Computed values

Crystal & Space group & Theory & Total magnetic moment [μB/formula unit] \\
\hline
TiNiSi-type LaPtSn & Pnma & PBEsol & 0.00 \\
HgAuSeF & Pmma & r²SCAN & 0.00 \\